Calculated properties

Within PBE+MBD-FI, Cl1 Se1 Y1 [Pmmn, orthorhombic] (scheme: MBD-FI, parts: layers) is found to have an average atomic volume at the PBE+MBD-FI level of theory of 26.75 A^3/atom and a PBE+MBD-FI exfoliation energy of 11.5 meV/Å².